Computed values

We ran r2SCAN+D3(BJ) on Sb substituting for W (site 2 of 4) in W2STe3 (space group Pm) (12.5% Sb) and found that its N(E) within ~0.4 eV of E<sub>F</sub> is 0.322 states/eV per atom.
When CaSbS<sub>3</sub> (space group Pnma) is calculated with r2SCAN, the average Ca Bader charge is 1.56 e, the average Sb Bader charge is 1.41 e and the average S Bader charge is -0.99 e.